| Crystal | Symmetry | Functional | Result |
|---|---|---|---|
| Fe2ZrScGeSi | #51 | r²SCAN | density 6.00 g/cm3; energy relative to competing phases 30 meV atom⁻¹; cohesive energy (E_coh) 5.22 eV/atom; DOS at EF 0.48 per eV per atom |
| MnSr2OS3 | #4 | r²SCAN | density 3.72 g/cm3; energy relative to competing phases 69 meV atom⁻¹; cohesive energy (E_coh) 4.65 eV/atom |